DFT results

| formula | symmetry | method | one-shot GW bandgap before subtracting the exciton binding energy [eV] |
|---|---|---|---|
| Sc3InS6 | R3 | G₀W₀@r2SCAN, before the exciton | 2.76 |
| orthorhombic CaGe<sub>2</sub>O<sub>5</sub> | - | G₀W₀@r2SCAN, before the exciton | 5.72 |